Computed values

Sr3In2Ge (space group Cmcm) by r²SCAN -> unscreened Drude plasma frequency ħω_p 2.46 eV, lowest unscreened intraband plasma energy over electric-field directions 0.98 eV, lowest bulk plasmon energy 10.90 eV, α_s (opaque sample) 53 %, visible light transmittance of a 10 nm film 28 %, spectral extent of optical hyperbolicity 0.54 eV
YbPd2Ge2 (space group I4/mmm) by r²SCAN -> unscreened Drude plasma frequency ħω_p 4.60 eV, lowest unscreened intraband plasma energy over electric-field directions 4.54 eV, lowest bulk plasmon energy 14.84 eV, −ε′/ε″ (633 nm) 0.65, α_s (opaque sample) 38 %, visible light transmittance of a 10 nm film 47 %